Simulation summary

Y2(PO4)F3 [P21/m]
functional: r²SCAN
mass per unit volume: 3.71 g/cm³
energy above the convex hull of competing phases: 128 meV per atom
E$_{coh}$: 6.21 eV atom⁻¹